Task: estimate the r2SCAN result for K3LiAuO4 in C2/c.
Answer: magnitude of ms(Au) with SOC 0.14 Bohr magnetons, magnitude of ms(O) with SOC 0.15 Bohr magnetons and net spin moment with SOC 0.83 μB per formula unit